Calculated properties

formula  symmetry  system  functional  remark  result
Ir7Nb5  Pmm2, orthorhombic  neutral vacant Nb site (site 1 of 3), simulation box of 24 atoms  r2SCAN+SOC  -  density of states within about 0.4 eV of the Fermi level 0.743 states/eV per atom
Al8NiCo3Ru4  I4/mmm, tetragonal  -  r2SCAN-L  -  density of states within about 0.4 eV of the Fermi level 0.487 states/eV per atom
Zn3AgBa2Sb4  P-4m2, tetragonal  Sn replacing Sb (site 1 of 3), with 25% tin  MS-B86bl  -  density of states within about 0.4 eV of the Fermi level 0.234 states/eV per atom
MgFeIr2  P4/mmm  neutral Fe-on-Ir antisite, 32-atom cell  MS-B86bl  -  density of states within about 0.4 eV of the Fermi level 0.759 states/eV per atom; spin polarisation near the Fermi level -1.39 %; net spin moment of the cell 2.746 μB; largest spin moment on one atom 2.645 μB
In8IrLa2  P4/mmm, tetragonal  [110] axis strained uniaxially by +1%  PBEsol  -  density of states within about 0.4 eV of the Fermi level 0.406 states/eV per atom; energy relative to the unstrained cell 0.717 meV/atom; uniaxial stress, positive in tension 0.895 GPa
Cu3Si  P2/m  on the lattice of Pt3Si  HSE06  -  density of states within about 0.4 eV of the Fermi level 0.281 states/eV per atom
Ta2AlC MAX phase  P63/mmc  Li substituting for Ta, 1 in 16  HSEsol  -  density of states within about 0.4 eV of the Fermi level 0.237 states/eV per atom
PtZr2  Immm, orthorhombic  -  r²SCAN  -  density of states within about 0.4 eV of the Fermi level 0.561 states/eV per atom; highest zone-centre vibration of the computed cell 235.7 cm⁻¹
Sn3Pd  Cmce, orthorhombic  ε_biax = +1% in the (100) plane  PBEsol  -  density of states within about 0.4 eV of the Fermi level 0.368 states/eV per atom; mean in-plane stress, positive in tension 1.569 GPa
Ga9Cu2Ca3  C2/m, monoclinic  neutral vacant Ga site (8-fold site), simulation box of 28 atoms  r²SCAN  -  density of states within about 0.4 eV of the Fermi level 0.291 states/eV per atom
La3InN2  P63/mmc  -  PBEsol  -  density of states within about 0.4 eV of the Fermi level 0.647 states/eV per atom
Al5Mn3  Cmmm, orthorhombic  -  PBEsol  -  density of states within about 0.4 eV of the Fermi level 0.549 states/eV per atom; largest spin moment on one atom 2.378 μB
1T-tantalum disulphide  P-3m1, trigonal  Sn replacing Ta, 1/18 substitution  optB88-vdW  doubtful: the cells may differ in a second way, such as a distortion that only some of them made, so their differences needn't come from the stated change  density of states within about 0.4 eV of the Fermi level 0.441 states/eV per atom
Bi3Ba7O2  I4/mmm, tetragonal  neutral vacant Bi site (12-fold site), simulation box of 24 atoms  LDA  -  density of states within about 0.4 eV of the Fermi level 0.672 states/eV per atom
Al5Pd  I4/mcm, tetragonal  -  r²SCAN  -  density of states within about 0.4 eV of the Fermi level 0.253 states/eV per atom
NaTiS2  P-3m1  -  LDA  -  density of states within about 0.4 eV of the Fermi level 0.570 states/eV per atom
SrRh2O6  P-31m  neutral O vacancy, 27-atom cell  PBEsol  -  density of states within about 0.4 eV of the Fermi level 0.727 states/eV per atom; net spin moment of the cell 0.000 μB; largest spin moment on one atom 0.000 μB
CrMo3WC5  Amm2, orthorhombic  -  vdW-DF-C09  -  density of states within about 0.4 eV of the Fermi level 0.249 states/eV per atom
MgTiIrPt  I-4m2  Pd substituting for Pt, 1 in 8  vdW-DF-cx  -  density of states within about 0.4 eV of the Fermi level 0.395 states/eV per atom
MoW2SiC4  P3m1, trigonal  P3m1 ordering, 40% unlike pairs  LDA  -  density of states within about 0.4 eV of the Fermi level 0.560 states/eV per atom
NbTa4VC6  P3m1, trigonal  -  HSE12s  -  density of states within about 0.4 eV of the Fermi level 0.292 states/eV per atom
In5GaN4As2  Cm  neutral Ga interstitial, 24-atom cell  r2SCAN+SOC  -  density of states within about 0.4 eV of the Fermi level 0.112 states/eV per atom
Y2Mo2O7  Fd-3m  -  PBEsol  -  density of states within about 0.4 eV of the Fermi level 0.303 states/eV per atom; spin polarisation near the Fermi level 83.36 %; largest spin moment on one atom 1.073 μB
SrCaMgAl7  P-4m2  at 2 GPa  r²SCAN  -  density of states within about 0.4 eV of the Fermi level 0.231 states/eV per atom
TiHf5C3N3  P3m1, trigonal  B replacing N (site 2 of 3), 1/9 substitution  HISS  -  density of states within about 0.4 eV of the Fermi level 0.173 states/eV per atom
ε-hafnium(II) hydride  I4/mmm, tetragonal  -  HSE06  -  density of states within about 0.4 eV of the Fermi level 0.150 states/eV per atom
Mg4Ag2Cu  R-3m  -  PBEsol  -  density of states within about 0.4 eV of the Fermi level 0.330 states/eV per atom
Ir6FeRu  P4/mmm, tetragonal  Ni replacing Ru, 1/4 substitution  PBEsol  -  density of states within about 0.4 eV of the Fermi level 1.061 states/eV per atom; net spin moment of the cell 0.000 μB; largest spin moment on one atom 2.097 μB
NbPtCu  P-6m2  neutral Cu vacancy, 36-atom cell  r2SCAN+SOC  -  density of states within about 0.4 eV of the Fermi level 0.595 states/eV per atom
inverse perovskite InLa3N  -  -  rMS-RPBEl  -  density of states within about 0.4 eV of the Fermi level 0.516 states/eV per atom
AlCoSrO6  P-31c, trigonal  -  r²SCAN  doubtful: two programs disagree under PBEsol  density of states within about 0.4 eV of the Fermi level 0.504 states/eV per atom; spin polarisation near the Fermi level -99.77 %; largest spin moment on one atom 1.402 μB
CoHfGe  P4/nmm, tetragonal  -  HISS  -  density of states within about 0.4 eV of the Fermi level 0.417 states/eV per atom